We ran PET-OMat-S (machine-learned potential) on SnSi4Ge5 (space group Imm2) and found that its volume of the unit cell is 465.9 Å³ and its number of formula units Z is 2.
When V2ReOs (space group Fm-3m) is calculated with r2SCAN, the volume of the unit cell is 218.7 Å³, the number of atoms in the cell is 16 and the volume per atom is 13.67 Å³.
When rock-salt PbTe (space group Fm-3m) is calculated with PET-OMat-S (machine-learned potential), the volume of the unit cell is 283.9 Å³ and the number of atoms in the cell is 8.
When NaSnN (space group P63mc) is calculated with PET-MAD-S 1.6+D3(BJ) (machine-learned potential), the volume of the unit cell is 102.2 Å³, the number of formula units Z is 2 and the volume per atom is 17.04 Å³.
We ran PET-MAD-S 1.6 (machine-learned potential) on Hf2Nb2CN3 (space group R-3m) and found that its volume of the unit cell (hexagonal axes) is 275.0 Å³ and its number of formula units Z is 3.
We ran r2SCAN+U on BiMnGaO5 (space group Pbam) and found that its volume of the unit cell (32 atoms) is 368.6 Å³.
We ran r2SCAN on Mn2ScO5 (space group Cmcm) and found that its volume of the unit cell (Z = 4) is 364.5 Å³.
When Mg7ZnO8 (space group P2/m) is calculated with rigid-ion Morse (force field), the volume of the unit cell is 151.5 Å³ and the number of formula units Z is 1.
We ran LDA on cobalt digermanide (space group Cmce) and found that its volume of the unit cell (Z = 8) is 327.8 Å³.
We ran r2SCAN on CaBiSbB2O7 (space group R3) and found that its volume of the unit cell (hexagonal axes, 36 atoms) is 455.1 Å³ and its volume per atom is 12.64 Å³.
When La2GaI2 (space group P-3m1) is calculated with vdW-DF-cx, the volume of the unit cell is 179.1 Å³ and the number of formula units Z is 1.
When Y3Ni6N (space group P21/m) is calculated with r2SCAN, the volume of the unit cell is 307.6 Å³, the number of atoms in the cell is 20 and the volume per atom is 15.38 Å³.
When Ti3Pb (space group P63/mmc) is calculated with r2SCAN, the volume of the unit cell is 152.1 Å³ and the number of formula units Z is 2.
When SrAg8Al4 (space group I4/mmm) is calculated with r2SCAN, the volume of the unit cell (26 atoms) is 472.7 Å³.
We ran LDA on Ca6AlPbO2 (space group Fm-3m) and found that its volume of the unit cell (Z = 4) is 845.3 Å³.
When Y2W2O9 (space group P21/c) is calculated with r2SCAN, the volume of the unit cell is 629.7 Å³ and the number of formula units Z is 4.
When Nb2W4IrPt (space group Pm) is calculated with r2SCAN, the volume of the unit cell (Z = 1) is 128.8 Å³.
We ran r2SCAN+U on Ag3V4O12 (space group P1) and found that its volume of the unit cell is 486.8 Å³, its number of formula units Z is 2 and its volume per atom is 12.81 Å³.
We ran HSE06 on Cs2SrSn2S4 (space group C2/m) and found that its volume of the unit cell is 591.0 Å³ and its number of atoms in the cell is 18.
When MnPt3 (space group P63/mmc) is calculated with PET-OMat-S (machine-learned potential), the volume of the unit cell (Z = 2) is 121.6 Å³ and the volume per atom is 15.20 Å³.
When CuInGeSe4 (space group I-4) is calculated with r2SCAN, the volume of the unit cell is 360.1 Å³ and the number of formula units Z is 2.
We ran r2SCAN+U on LiCoPO4 (space group Pc) and found that its volume of the unit cell (Z = 2) is 163.1 Å³.
We ran r2SCAN+rVV10 on SrGa2I4 (space group C2/m) and found that its volume of the unit cell is 564.9 Å³ and its number of atoms in the cell is 14.
When AgInSe2O8 (space group C2/m) is calculated with r2SCAN, the volume of the unit cell (24 atoms) is 350.3 Å³.
When Tb2ZnS4 (space group Pnma) is calculated with r2SCAN, the volume of the unit cell is 678.7 Å³, the number of atoms in the cell is 28 and the volume per atom is 24.24 Å³.
When moganite (silicon dioxide) is calculated with MACE-MPA-0 (machine-learned potential), the volume of the unit cell (Z = 12) is 495.2 Å³.
We ran BEEF-vdW on BaYPd2Al4 (space group Amm2) and found that its volume of the unit cell is 351.9 Å³, its number of atoms in the cell is 16 and its volume per atom is 21.99 Å³.
When TiTaNb3C4 (space group Cm) is calculated with PBEsol, the volume of the unit cell (18 atoms) is 215.2 Å³.
When YbPdTl (space group P-62m) is calculated with r2SCAN, the volume of the unit cell (9 atoms) is 201.2 Å³.
We ran PBEsol on hafnium titanate (space group P21212) and found that its volume of the unit cell is 133.8 Å³ and its number of atoms in the cell is 12.
When scandium orthotantalate (space group I-4m2) is calculated with SevenNet-0 (machine-learned potential), the volume of the unit cell is 162.5 Å³ and the number of atoms in the cell is 12.
We ran PBEsol on MgHfN2 (space group P3m1) and found that its volume of the unit cell (4 atoms) is 49.30 Å³.